DFT results

Crystal, Space group, Method, Remark, Net moment [μB per formula unit]
Hf5Sn4, "P63/mcm, no. 193", r²SCAN, -, 0.00
Ca26Mg(O2)27, "I4/mmm, no. 139", r²SCAN, -, 0.00
haydeeite (Cu3Mg(OH)6Cl2), -, LDA, in its own antiferromagnetic order, 0.00
KSc(CO3)2, "R-3, no. 148", r²SCAN, -, 0.00
LaErLi2Si2, P-3m1, HISS, another spin order may be lower, 3.02
Ti2Fe2Ir4CoNi3Ga4, Fmm2, PBEsol, another spin order may be lower, 5.80
C12H14CoN4O6S2, "P21/c, no. 14", r2SCAN+rVV10, -, 3.00
Ni3GaTe2, "P63/mmc, no. 194", r²SCAN, -, 0.14
MnAu, P4/mmm, rMS-RPBEl, -, 0.00
ZnCr2O4, "Fd-3m, no. 227", vdW-DF-cx, in its own antiferromagnetic order, 0.00
MnFe2Co, "P4/mmm, no. 123", r²SCAN, -, 0.00
Cs2YbCdF6, "Fm-3m, no. 225", r²SCAN, -, 0.00
Hf3Au2B4, P-3m1, r²SCAN, -, 0.00
Rh2Ir, Pnma, HSE06, -, 0.00
LaScPtFeZn4, Amm2, r²SCAN, another spin order may be lower, 2.12
CsCd2, "P4/nmm, no. 129", r²SCAN, -, 0.00
Fe2TiO5, Cmcm, r2SCAN+U, -, 0.00
Gd2MnIr4As3, P-4m2, r²SCAN, another spin order may be lower, 18.00
GeO(SeO3), Pnma, r2SCAN+D4, -, 0.00
CsZn2AlS4, "Ima2, no. 46", PBE, -, 0.00
NdMnSb2, "P4/nmm, no. 129", r²SCAN, 4f moments left out; the magnetic order is undecided, 0.00
tetragonal Sr2NiWO6, -, r²SCAN, -, 0.00
AlS2, "P-4m2, no. 115", optB86b-vdW, -, 0.00
La2Mn2Ge2C, "C2/m, no. 12", r²SCAN, -, 0.00